Computed values

Compound, Symmetry, Theory, Unit cell volume [Å³], Number of formula units Z
Cd2HgMgS4, Amm2, r2SCAN meta-GGA, 397.4, 2